Calculated properties

Q: What does PET-OMat-S (machine-learned potential) give for orthorhombic LaScSb4 (lanthanum scandium antimonide) [Amm2]?
A: The cell volume V is 329.6 Å³ and the number of atoms in the cell is 12.

Task: estimate the r2SCAN meta-GGA result for Hf2PbC [P63/mmc].
Answer: unit cell volume (8 atoms) 143.6 Å³

Q: What does r2SCAN meta-GGA give for orthorhombic TiBBi [Cmcm]?
A: The volume of the unit cell is 216.6 Å³ and the number of atoms in the cell is 12.

Task: estimate the HSE06 hybrid DFT result for monoclinic RbNb3O7(O2) [C2/m].
Answer: unit cell volume 780.0 Å³ and number of atoms in the cell 52

Task: estimate the r²SCAN+rVV10 result for tetragonal Mg-Nb-Zn compound Mg6Nb2Zn [P4/nmm].
Answer: cell volume V (18 atoms) 369.5 Å³

Q: What does r2SCAN meta-GGA give for rhombohedral Ca2O (calcium oxide) [R-3m]?
A: The unit cell volume (hexagonal axes) is 192.2 Å³ and the number of atoms in the cell is 9.

Q: What does r²SCAN+D4 give for monoclinic C10H10F6IN2P [C2/m]?
A: The unit-cell volume is 710.0 Å³ and the number of atoms in the cell is 60.

Q: What does r²SCAN+U give for La3TiO6 [P-1]?
A: The unit-cell volume (Z = 6) is 868.8 Å³.

Q: What does r2SCAN meta-GGA give for tetragonal Sr-Cr-Bi compound SrCrBi [P4/nmm]?
A: The conventional cell volume is 176.1 Å³, the number of formula units Z is 2 and the volume per atom is 29.35 Å³.

Q: What does r²SCAN+D3(BJ) give for alpha-Li3N?
A: The cell volume V is 43.23 Å³ and the number of formula units Z is 1.

Task: estimate the HSEsol result for cubic RuGe (ruthenium germanide) [Pm-3m].
Answer: unit cell volume 26.30 Å³, number of formula units Z 1 and volume per atom 13.15 Å³

Task: estimate the DFT (PBEsol) result for orthorhombic LiTaO3 (lithium tantalum oxide) [Cmcm].
Answer: unit-cell volume (Z = 4) 279.5 Å³ and volume per atom 13.97 Å³

Task: estimate the vdW-DF2 result for rhombohedral MgAcSnBr (magnesium actinium tin bromide) [R-3m].
Answer: cell volume V (hexagonal axes) 863.9 Å³ and number of formula units Z 6

Task: estimate the r2SCAN meta-GGA result for trigonal Al8Ti3N12 (aluminum titanium nitride) [P31m].
Answer: unit cell volume 246.3 Å³, number of formula units Z 1 and volume per atom 10.71 Å³

Task: estimate the r²SCAN+rVV10 result for TaW [Cmmm].
Answer: unit cell volume 66.56 Å³ and number of atoms in the cell 4

Q: What does HSE06 hybrid DFT give for Zn3Al4O9 [P-1]?
A: The conventional cell volume is 606.1 Å³ and the number of formula units Z is 4.